{"compound": "BaAlGe3", "space_group": "Fmm2", "method": "r²SCAN", "second-order elastic constant C44 [GPa]": 28.9, "second-order elastic constant C55 [GPa]": 31.3, "second-order elastic constant C66 [GPa]": 15.3}
{"compound": "V3Co20B6", "space_group": "#225", "method": "r²SCAN", "average atomic basin volume of vanadium from Bader analysis [Å³]": 9.3, "average atomic basin volume of cobalt from Bader analysis [Å³]": 10.4, "average atomic basin volume of boron from Bader analysis [Å³]": 7.4}
{"compound": "amorphous Ni0.76Mo0.14N0.1", "method": "r²SCAN", "remark": "a learned potential made the glass; some cells are partly ordered", "density [g/cm3]": 8.92}
{"compound": "Rb3TlAu6Se5", "space_group": "#157", "method": "r2SCAN+rVV10", "VBM-referenced center of mass of the occupied Au 5d partial DOS [eV]": -3.07, "selenium 4p occupation number per atom": 4.7, "VBM-referenced center of mass of the occupied Se 4p partial DOS [eV]": -2.49}
{"compound": "CoGa2Se4", "space_group": "#164", "method": "r2SCAN+rVV10", "Se 4p-band center vs. EF (occupied states) [eV]": -4.04}
{"compound": "Fm-3m VH2(110) on Pnma Sr3GeO(100)", "method": "r2SCAN+rVV10", "remark": "this method failed a lab check: work of separation", "W_sep [J/m²]": 1.33}
{"compound": "CaHgGe", "space_group": "#186", "method": "r²SCAN", "unscreened plasma frequency [eV]": 1.28, "rms electron group velocity at EF [×10⁵ m/s]": 6.14, "interconnect figure of merit ρλ [×10⁻¹⁶ Ω m²]": 202, "ωp,min [eV]": 0.86, "maximum Drude plasma frequency [eV]": 1.45, "resistivity scaling figure of merit ρλ for the best axis [×10⁻¹⁶ Ω m²]": 168}
{"compound": "MgHfN2", "space_group": "#166", "method": "r2SCAN+SOC", "S_undoped(900 K) [μV K⁻¹]": -447}